U2Ni3Al in P63/mmc, no. 194, uniaxial [11-20] strain of +0.8% / SevenNet-0 (machine-learned potential) / ΔE vs. the undeformed cell -7.135 meV per atom / axial stress under uniaxial loading (tensile positive) -4.325 GPa
8H-ZnS, interstitial H, Δμ at the growth limit of lowest defect ΔHf / r2SCAN with HSE06 band edges / defect formation energy ΔHD,q (q = +1, EF = EV) 0.41 eV / defect formation energy ΔHD,q (q = 0, EF = EV) 2.99 eV / defect formation energy ΔHD,q (q = -1, EF = EV) 4.72 eV